DFT results

Crystal; Symmetry; Theory; Result; lab value
Ta2PtSe6; C2/m; r2SCAN+rVV10; "E_above_hull 66 meV atom⁻¹; cohesion energy 5.05 eV/atom; electronic density of states at the Fermi level N(E_F) 0.31 per eV per atom; bare Sommerfeld coefficient 6.48 mJ/(mol K²); crystallographic density D_x 8.49 g/cc; formation energy with SOC -0.712 eV/atom"; -
La8Ir3Au3N; R-3m, #166; r²SCAN; "E_above_hull 81 meV atom⁻¹; cohesion energy 5.39 eV/atom; electronic density of states at the Fermi level N(E_F) 0.53 per eV per atom; bare Sommerfeld coefficient 18.8 mJ/(mol K²); crystallographic density D_x 8.80 g/cc; formation energy with SOC -0.850 eV/atom"; -
Hf2MoCo; P4/mmm, #123; r²SCAN; "E_above_hull 123 meV atom⁻¹; cohesion energy 5.92 eV/atom; electronic density of states at the Fermi level N(E_F) 0.76 per eV per atom; bare Sommerfeld coefficient 7.12 mJ/(mol K²); crystallographic density D_x 12.56 g/cc; formation energy with SOC -0.158 eV/atom"; -
omega-hafnium (Hf); -; r²SCAN; "E_above_hull 34 meV atom⁻¹; cohesion energy 6.33 eV/atom; electronic density of states at the Fermi level N(E_F) 0.67 per eV per atom; bare Sommerfeld coefficient 1.58 mJ/(mol K²); crystallographic density D_x 13.44 g/cc; formation energy with SOC 0.036 eV/atom"; "Hf (P63/mmc): cohesive energy 6.35 eV per atom (0 K), Sommerfeld coefficient 2.16 mJ/(mol K²) (normal state, critically selected value, low-temperature calorimetry); Hf (α, hexagonal, P63/mmc): density 13.31 g/cm³ (293 K)"
La3IrGa; P-1, #2; r²SCAN; "E_above_hull 59 meV atom⁻¹; cohesion energy 4.98 eV/atom; electronic density of states at the Fermi level N(E_F) 0.74 per eV per atom; bare Sommerfeld coefficient 8.75 mJ/(mol K²); crystallographic density D_x 7.71 g/cc; formation energy with SOC -0.616 eV/atom"; -
Fe2NiAl4; I4/mmm; r²SCAN; "E_above_hull 77 meV atom⁻¹; cohesion energy 4.36 eV/atom; electronic density of states at the Fermi level N(E_F) 0.26 per eV per atom; bare Sommerfeld coefficient 4.20 mJ/(mol K²); crystallographic density D_x 4.88 g/cc"; -
LaAu3Zn2; Cmcm, #63; r²SCAN; "E_above_hull 33 meV atom⁻¹; cohesion energy 3.44 eV/atom; electronic density of states at the Fermi level N(E_F) 0.37 per eV per atom; bare Sommerfeld coefficient 5.28 mJ/(mol K²); crystallographic density D_x 11.77 g/cc; formation energy with SOC -0.603 eV/atom"; -
Nb5Ga4; P6_3/mcm, #193; r²SCAN; "E_above_hull 16 meV atom⁻¹; cohesion energy 5.26 eV/atom; electronic density of states at the Fermi level N(E_F) 0.37 per eV per atom; bare Sommerfeld coefficient 7.83 mJ/(mol K²); crystallographic density D_x 8.28 g/cc"; -
VPt2Ag; P4/mmm; r²SCAN; "E_above_hull 46 meV atom⁻¹; cohesion energy 5.14 eV/atom; electronic density of states at the Fermi level N(E_F) 0.73 per eV per atom; bare Sommerfeld coefficient 6.84 mJ/(mol K²); crystallographic density D_x 14.93 g/cc; formation energy with SOC -0.399 eV/atom"; -
Y2AgAu4Al3; P-4m2; r²SCAN; "E_above_hull 87 meV atom⁻¹; cohesion energy 4.20 eV/atom; electronic density of states at the Fermi level N(E_F) 0.57 per eV per atom; bare Sommerfeld coefficient 13.3 mJ/(mol K²); crystallographic density D_x 9.61 g/cc; formation energy with SOC -0.669 eV/atom"; -
La3Pt; Pnma, #62; r²SCAN; "E_above_hull 9 meV atom⁻¹; cohesion energy 5.06 eV/atom; electronic density of states at the Fermi level N(E_F) 0.84 per eV per atom; bare Sommerfeld coefficient 7.96 mJ/(mol K²); crystallographic density D_x 7.88 g/cc; formation energy with SOC -0.684 eV/atom"; -
NiPd4Pt; C2/m, #12; r²SCAN; "E_above_hull 19 meV atom⁻¹; cohesion energy 4.49 eV/atom; electronic density of states at the Fermi level N(E_F) 1.01 per eV per atom; bare Sommerfeld coefficient 14.22 mJ/(mol K²); crystallographic density D_x 12.98 g/cc; formation energy with SOC -0.028 eV/atom"; -
FeRuIr6; P4/mmm, #123; r²SCAN; "E_above_hull 0.0 meV atom⁻¹; cohesion energy 6.80 eV/atom; electronic density of states at the Fermi level N(E_F) 0.69 per eV per atom; bare Sommerfeld coefficient 12.96 mJ/(mol K²); crystallographic density D_x 19.53 g/cc; formation energy with SOC -0.087 eV/atom"; -
CaAg3Zn; I4mm, #107; r²SCAN; "E_above_hull 65 meV atom⁻¹; cohesion energy 2.59 eV/atom; electronic density of states at the Fermi level N(E_F) 0.39 per eV per atom; bare Sommerfeld coefficient 4.55 mJ/(mol K²); crystallographic density D_x 6.85 g/cc"; -
Ca7Ga3N2; Cmmm, #65; r²SCAN; "E_above_hull 19 meV atom⁻¹; cohesion energy 3.43 eV/atom; electronic density of states at the Fermi level N(E_F) 0.46 per eV per atom; bare Sommerfeld coefficient 13.1 mJ/(mol K²); crystallographic density D_x 3.11 g/cc"; -
CeCuNpS4; P2_1/m, #11; r²SCAN; "E_above_hull 58 meV atom⁻¹; cohesion energy 5.14 eV/atom; electronic density of states at the Fermi level N(E_F) 0.31 per eV per atom; bare Sommerfeld coefficient 5.11 mJ/(mol K²); crystallographic density D_x 6.42 g/cc; formation energy with SOC -1.678 eV/atom"; -